DFT results

1. BaSr2Pb2Nb4O15 (P3m1): DFT-HSE06 unit cell volume (Z = 1) 326.3 Å³